{"compound": "IrLu2Pd", "space_group": "Fm-3m", "method": "DFT-PBEsol", "ω_log [meV]": 10.4, "λ⟨ω²⟩ [meV²]": 24}